Computed values

* tetragonal In₂Ga₃AlP₆ in P4̄m2: PBEsol unit cell volume 262.1 Å³, number of formula units Z 1
* LiSr3CaGaAs4 in Cm: PBE unit cell volume 544.4 Å³, number of atoms in the cell 20, volume per atom 27.22 Å³
* orthorhombic Hf₅Cr in Cmmm: PET-OMat-S (machine-learned potential) unit cell volume (12 atoms) 246.1 Å³
* GeTeS in P21/c: r2SCAN+rVV10 unit cell volume 355.1 Å³, number of formula units Z 4
* orthorhombic Bi₄O₅Se in Cmme: r2SCAN+rVV10 unit cell volume 720.4 Å³, number of atoms in the cell 40, volume per atom 18.01 Å³
* zinc-blende GaP in F-43m: PBE+D3(BJ) unit cell volume 165.2 Å³, number of formula units Z 4
* Mn4PCl5 in I41/amd: r2SCAN+U unit cell volume 855.2 Å³, number of atoms in the cell 40
* CsCl-type CsBr: PET-MAD-S 1.6 (machine-learned potential) unit cell volume (Z = 1) 80.87 Å³, volume per atom 40.43 Å³
* cubic TiW in Fd3̄m: r2SCAN unit cell volume (16 atoms) 257.9 Å³
* rhombohedral ScLuO₃ in R3̄c: PBE unit cell volume (hexagonal axes, 30 atoms) 402.8 Å³, volume per atom 13.43 Å³
* rhombohedral Ti₃AlTe₆ in R3̄: r2SCAN unit cell volume (hexagonal axes) 770.2 Å³, number of formula units Z 3, volume per atom 25.67 Å³
* BaPtInSn2 in Imm2: r2SCAN+D3(BJ)+SOC unit cell volume (Z = 2) 265.6 Å³
* NaScHf2O6 in Pmm2: vdW-DF2 unit cell volume 144.2 Å³, number of atoms in the cell 10
* tetragonal LiI₂ in P4₂/mnm: r2SCAN+rVV10 unit cell volume 196.1 Å³, number of atoms in the cell 6
* rhombohedral NiPSe₃ in R3̄: r2SCAN+D3(BJ) (remark: not the ground state) unit cell volume (hexagonal axes, 30 atoms) 637.3 Å³
* SrSnC in P21/m: r2SCAN unit cell volume (24 atoms) 601.9 Å³